Calculated properties

Within r2SCAN meta-GGA, tetragonal Mn2FeN3 (I4/mmm, tetragonal) is found to have a volume of the unit cell (Z = 2) of 110.0 Å³.
Within DFT (PBEsol), tetragonal ordered Mg0.25Hg0.25Zn0.5Te (P-4m2, tetragonal) is found to have a volume of the unit cell of 246.5 Å³, a number of atoms in the cell of 8 and a volume per atom of 30.81 Å³.
hexagonal RaO (P6_3/mmc, hexagonal) was studied in HSE06 hybrid DFT, where its unit-cell volume equals 89.87 Å³ and its number of formula units Z equals 2.
monoclinic Li5H4F (C2/m, monoclinic) was studied in HISS, where its volume of the conventional unit cell equals 159.9 Å³ and its number of formula units Z equals 2.
Within r2SCAN meta-GGA, orthorhombic Mn2Pd3Au3 (Immm, orthorhombic) is found to have a unit cell volume (Z = 2) of 255.8 Å³.
Within r2SCAN meta-GGA, rhombohedral SbBPAs (R3m, rhombohedral) is found to have a cell volume (hexagonal axes) of 227.3 Å³ and a number of atoms in the cell of 12.
Within MACE-MPA-0 (machine-learned potential), monoclinic Li4SiCO6 (C2, monoclinic) is found to have a unit-cell volume (24 atoms) of 255.2 Å³ and a volume per atom of 10.63 Å³.
tetragonal ordered BeCd0.5Hg0.5Te2 (I-4, tetragonal) was studied in PET-OMat-S+D3(BJ) (machine-learned potential), where its unit cell volume (16 atoms) equals 438.2 Å³.
double perovskite LiLa2ReO6 was studied in r2SCAN meta-GGA, where its unit cell volume equals 250.0 Å³, its number of atoms in the cell equals 20 and its volume per atom equals 12.50 Å³.
orthorhombic Pb4SSe2Te (Pmmm, orthorhombic) was studied in PET-OMat-S (machine-learned potential), where its cell volume V equals 245.0 Å³ and its number of formula units Z equals 1.
Within DFT (PBEsol), fluorite-type SrCl2 (Fm-3m) is found to have a unit cell volume of 329.4 Å³ and a number of formula units Z of 4.
triclinic CsMgTaO4 (P-1, triclinic) was studied in r2SCAN meta-GGA, where its cell volume V (14 atoms) equals 231.4 Å³ and its volume per atom equals 16.53 Å³.